We ran a learned potential, quasi-harmonic to first order, on a structure that the potential relaxed and DFT didn't on CuNi4O5 (P-1) and found that its mean linear thermal expansion at 300 K by a learned potential is 9.5 10⁻⁶/K, its mean linear thermal expansion from 300 to 1000 K by a learned potential is 11.1 10⁻⁶/K, its mean Grüneisen parameter at 300 K by a learned potential is 1.56 and its thermal pressure coefficient at 300 K by a learned potential is 5.74 MPa/K.